DFT (r2SCAN) gives K2TiSnO4 (potassium titanium tin oxide) (Pmmn, no. 59) a conventional cell volume of 283.4 Å³ and a number of formula units Z of 2.
DFT (r2SCAN) predicts that PtGeS (P2_13, no. 198) has a unit cell volume of 205.4 Å³ and a number of formula units Z of 4.
PBE+D3(BJ) gives GeO2 (P-3m1, no. 164) a conventional cell volume (Z = 1) of 33.80 Å³.
MACE-MPA-0 (machine-learned potential) predicts that intermetallic CoNi3Al4 (R3, no. 146) has a unit cell volume (hexagonal axes) of 293.0 Å³, a number of atoms in the cell of 24 and a volume per atom of 12.21 Å³.
r2SCAN+rVV10 predicts that Tl2SnI4 (thallium tin iodide) (Cmmm, no. 65) has a unit-cell volume (14 atoms) of 643.2 Å³ and a volume per atom of 45.94 Å³.
rev-vdW-DF2 predicts that TaNiGe2 (P4/mmm) has a unit cell volume (4 atoms) of 59.52 Å³.
SevenNet-l3i5 (machine-learned potential) predicts that intermetallic IrCo2 (P-6m2, no. 187) (remark: not the ground state) has a unit-cell volume of 74.07 Å³ and a number of atoms in the cell of 6.
DFT (LDA) predicts that Ca4Cd2AsPSb2 (Cm, no. 8) has a volume of the unit cell (20 atoms) of 507.6 Å³.
SevenNet-0 (machine-learned potential) gives Ti2Co2Al (Immm) a volume of the unit cell of 137.1 Å³, a number of formula units Z of 2 and a volume per atom of 13.71 Å³.
optPBE-vdW predicts that ZnGeSb (P-3m1, no. 164) has a conventional cell volume (Z = 2) of 169.4 Å³.
rVV10 predicts that Mn2SbPSe6 (R3) has a volume of the unit cell (hexagonal axes) of 728.4 Å³ and a number of formula units Z of 3.
hybrid DFT (HSE06) gives intermetallic Fe10CoPd (C2/m, no. 12) a unit cell volume of 302.8 Å³ and a number of formula units Z of 2.
MACE-MPA-0 (machine-learned potential) predicts that intermetallic Ni3Al2 (Fdd2, no. 43) has a cell volume V (Z = 8) of 472.3 Å³.
rigid-ion Morse (force field) gives SnSiO4 (P2/c, no. 13) a unit cell volume (12 atoms) of 124.0 Å³.
DFT (r2SCAN) gives intermetallic ZrNbW6 (P4/mmm, no. 123) a cell volume V of 133.0 Å³ and a number of atoms in the cell of 8.
PET-OMAD-S (machine-learned potential) gives SrZn2As2 (strontium zinc arsenide) (P-3m1, no. 164) a conventional cell volume of 109.1 Å³ and a number of atoms in the cell of 5.
BEEF-vdW gives CaCo2Si2 (calcium cobalt silicide) (I4/mmm, no. 139) a cell volume of 150.6 Å³ and a number of formula units Z of 2.
PET-MAD-S 1.6 (machine-learned potential) predicts that Zr2GaC (R3m) has a cell volume (hexagonal axes) of 204.6 Å³ and a number of atoms in the cell of 12.
r2SCAN+rVV10 predicts that TlInS2 (C2/c) has a unit-cell volume of 1727 Å³ and a number of formula units Z of 16.
DFT (r2SCAN) predicts that Na2SnOsO6 (sodium tin osmium oxide) (P2_1/c, no. 14) has a volume of the unit cell (Z = 2) of 226.8 Å³.
DFT-PBEsol gives InAl2Sb3 (indium aluminum antimonide) (Imm2, no. 44) a unit cell volume of 371.4 Å³ and a number of atoms in the cell of 12.
DFT (r2SCAN) gives MoGa2Al3 (P6322) a unit cell volume (12 atoms) of 182.9 Å³.
DFT-PBE predicts that TlLuS2 (thallium lutetium sulfide) (R-3m, no. 166) has a unit cell volume (hexagonal axes) of 306.1 Å³ and a number of formula units Z of 3.
DFT (r2SCAN) predicts that La2RuAgC (lanthanum ruthenium silver carbide) (P4/mmm, no. 123) has a volume of the conventional unit cell of 111.9 Å³ and a number of formula units Z of 1.
DFT (r2SCAN) gives Cu2GaBS4 (Pmn2_1, no. 31) a cell volume V (Z = 2) of 259.5 Å³ and a volume per atom of 16.22 Å³.
HSE12 gives Sr2Zn4AlInSi2 (C2, no. 5) a unit-cell volume (20 atoms) of 414.2 Å³ and a volume per atom of 20.71 Å³.
rigid-ion Morse (force field) predicts that GeTiO4 (P-42_1m, no. 113) has a unit cell volume of 119.1 Å³ and a number of formula units Z of 2.
r2SCAN+U gives Zn7Mn2O9 (zinc manganese oxide) (P31m, no. 157) a volume of the unit cell (18 atoms) of 218.0 Å³.
DFT (r2SCAN) predicts that ScNb4GaSi2 (scandium niobium gallium silicide) (C2/m, no. 12) has a volume of the conventional unit cell (32 atoms) of 539.2 Å³.
PET-OMAD-S (machine-learned potential) gives ZrV2B6 (zirconium vanadium boride) (P6/mmm, no. 191) a volume of the conventional unit cell (9 atoms) of 76.85 Å³ and a volume per atom of 8.539 Å³.
rVV10 gives LuH2Br (R-3m) a cell volume (hexagonal axes, Z = 6) of 357.5 Å³.
DFT (r2SCAN) gives InTaO (indium tantalum oxide) (C2/m, no. 12) a volume of the conventional unit cell of 408.0 Å³, a number of formula units Z of 8 and a volume per atom of 17.00 Å³.